Computed values

Within DFT-HSE06, the v_Te defect in monoclinic P2Te2O9 (space group Cc) (4a (0.03, 0.47, 0.06)) (remark: further charges may be stable) is found to have a (0/-) CTL above the VBM of 1.55 eV, a (0/-) CTL below the CBM of 3.52 eV, a (-/2-) CTL above the VBM of 1.62 eV, a (-/2-) CTL below the CBM of 3.45 eV, a (2-/4-) CTL above the VBM of 2.60 eV and a (2-/4-) CTL below the CBM of 2.47 eV. Within r2SCAN with HSE06 band edges, interstitial N in GaAlN2 (space group I-42d) (remark: further charges may be stable) is found to have a (0/-) CTL above the VBM of 3.21 eV and a (0/-) CTL below the CBM of 1.02 eV. Within DFT-r2SCAN, P_Si–S_O in alpha-quartz silica is found to have a (2+/+) CTL above the VBM of -0.63 eV. The Al_Mg defect in cubic magnesium cadmium telluride MgCd7Te8 (space group F-43m) was studied in r2SCAN+rVV10 with HSE06 band edges (remark: further charges may be stable), where its (+/0) CTL above the VBM equals 1.74 eV and its (+/0) CTL below the CBM equals 0.02 eV. A vanadium atom occupying a Ti lattice site in baddeleyite titanium dioxide was studied in r2SCAN with HSE06 band edges, where its (+/0) CTL above the VBM equals 1.98 eV, its (+/0) CTL below the CBM equals 1.86 eV, its (0/-) CTL above the VBM equals 2.57 eV and its (0/-) CTL below the CBM equals 1.27 eV. Within DFT-HSE06, the Br_Se defect in cubic bismuth rhodium selenide BiRhSe (space group P213) (remark: further charges may be stable) is found to have a (+/0) CTL above the VBM of 0.68 eV and a (+/0) CTL below the CBM of 0.02 eV. The N_Se defect in trigonal magnesium mercury selenide MgHgSe2 (space group P3m1) (on the 1b lattice site, (x, y, z) = (1/3, 2/3, 0.11)) was studied in r2SCAN+rVV10 with HSE06 band edges, where its (3+/-) CTL above the VBM equals 0.19 eV and its (3+/-) CTL below the CBM equals 0.95 eV. Within DFT-HSE06, the N_O defect in rhombohedral SrAl2Sb2O7 (space group R32) (Wyck. 18f, x/a = -0.0, y/b = 0.61, z/c = 0.07) is found to have a (0/-) CTL above the VBM of 2.08 eV and a (0/-) CTL below the CBM of 2.29 eV. The Co_Li defect in rhombohedral lithium niobate (space group R3c) was studied in DD-RSH-CAM (remark: further charges may be stable), where its (+/0) CTL above the VBM equals 5.16 eV and its (+/0) CTL below the CBM equals 1.04 eV. Within DFT-HSE06, the W_La defect in rhombohedral lanthanum tungsten oxide La6WO12 (space group R-3) is found to have a (0/-) CTL above the VBM of 4.10 eV and a (0/-) CTL below the CBM of 0.47 eV. The In_Sn defect in monoclinic SnSiSe3 (space group P21/c) was studied in DD-RSH-CAM, where its (+/0) CTL above the VBM equals 0.98 eV, its (+/0) CTL below the CBM equals 1.40 eV, its (0/-) CTL above the VBM equals 1.01 eV and its (0/-) CTL below the CBM equals 1.38 eV. Within r2SCAN with HSE06 band edges, Si on P's site in pyrite-type PtP2 (space group Pa-3) is found to have a (0/-) CTL above the VBM of 0.01 eV and a (0/-) CTL below the CBM of 1.67 eV. Within DFT-HSE06, the O_i defect in gurimite (barium orthovanadate) is found to have a (2+/+) CTL above the VBM of 0.77 eV, a (2+/+) CTL below the CBM of 4.61 eV, a (+/0) CTL above the VBM of 1.06 eV, a (+/0) CTL below the CBM of 4.32 eV, a (0/2-) CTL above the VBM of 3.39 eV and a (0/2-) CTL below the CBM of 1.99 eV. The S_Br defect in monoclinic C12H18Br4 (space group Cc) (4a (0.29, 0.46, 0.64)) was studied in r2SCAN+rVV10 with HSE06 band edges, where its (+/0) CTL above the VBM equals 0.03 eV, its (+/0) CTL below the CBM equals 5.33 eV, its (0/-) CTL above the VBM equals 2.78 eV and its (0/-) CTL below the CBM equals 2.57 eV. The P_Zn defect in chalcopyrite-type zinc germanium phosphide was studied in r2SCAN with HSE06 band edges, where its (0/-) CTL above the VBM equals 1.32 eV and its (0/-) CTL below the CBM equals 0.57 eV. Interstitial Na in diamond-cubic Ge (space group Fd-3m) was studied in DFT-HSE06, where its (+/0) CTL above the VBM equals 0.77 eV and its (+/0) CTL below the CBM equals 0.00 eV.